formula	space group	method	result
Mo$_{2}$Ta$_{6}$Ti	No. 12	DFT (r2SCAN)	elastic constant (C46) -13.4 GPa
AgCaPO$_{4}$	No. 63	DFT (r2SCAN)	elastic constant (C44) 37.4 GPa; elastic constant (C55) 48.9 GPa; elastic constant (C66) 30.2 GPa
Sc$_{7}$NiCl$_{12}$	No. 148	DFT (r2SCAN)	elastic constant (C11) 61.0 GPa; elastic constant (C12) 17.2 GPa; elastic constant (C13) 15.6 GPa; elastic constant (C33) 62.9 GPa; elastic constant (C44) 20.6 GPa; elastic constant (C14) 5.2 GPa
ZnMgGeO$_{4}$	No. 91	DFT (r2SCAN)	elastic constant (C11) 314 GPa; elastic constant (C12) 87.0 GPa; elastic constant (C13) 140 GPa; elastic constant (C33) 248 GPa; elastic constant (C44) 117 GPa; elastic constant (C66) 59.2 GPa
Y2Ru3Ga4	Fmmm	DFT (r2SCAN)	elastic constant (C11) 183 GPa; elastic constant (C12) 89.8 GPa; elastic constant (C13) 57.8 GPa; elastic constant (C22) 188 GPa; elastic constant (C23) 73.1 GPa; elastic constant (C33) 208 GPa
ZnPdTi	No. 194	DFT (r2SCAN)	elastic constant (C11) 267 GPa; elastic constant (C12) 127 GPa; elastic constant (C13) 75.2 GPa; elastic constant (C33) 257 GPa; elastic constant (C44) 33.7 GPa
Rh$_{16}$Zr$_{6}$Si$_{7}$	No. 225	DFT (r2SCAN)	elastic constant (C11) 369 GPa; elastic constant (C12) 157 GPa; elastic constant (C44) 79.6 GPa
Mo$_{3}$AlSr$_{6}$O$_{14}$	No. 5	r2SCAN+U	elastic constant (C46) -4.9 GPa
Ir$_{2}$TaGe$_{2}$	No. 58	DFT (r2SCAN)	elastic constant (C11) 422 GPa; elastic constant (C12) 156 GPa; elastic constant (C13) 123 GPa; elastic constant (C22) 409 GPa; elastic constant (C23) 129 GPa; elastic constant (C33) 380 GPa
YMo16O44	P1	r2SCAN+U	elastic constant (C45) 0.5 GPa; elastic constant (C46) -2.2 GPa; elastic constant (C56) 2.5 GPa
Sr5InGa4	P4/mmm	DFT (r2SCAN)	elastic constant (C11) 53.3 GPa; elastic constant (C12) 14.3 GPa; elastic constant (C13) 16.6 GPa; elastic constant (C33) 56.3 GPa; elastic constant (C44) 30.3 GPa; elastic constant (C66) 30.1 GPa
Mn11Fe(PO4)12	Pm	r2SCAN+U	elastic constant (C46) 2.6 GPa